DFT results

Calculations on Tl9LaTe6 in I4/m with r2SCAN+rVV10 yield a unit-cell volume of 1059 Å³ and a number of formula units Z of 2. With r²SCAN, we obtain for MoSi2-type AlAu2 in I4/mmm a volume of the conventional unit cell (Z = 2) of 98.17 Å³ and a volume per atom of 16.36 Å³.